Computed values

strontium metatantalate [P-31m] / r²SCAN, of the electrons alone, at long wavelengths / birefringence 0.299 / optical index n 1.941
BeFeF4 [Cmcm] / HSE06, on the structure from r²SCAN+rVV10, of the electrons alone, at long wavelengths / birefringence 0.017 / optical index n 1.443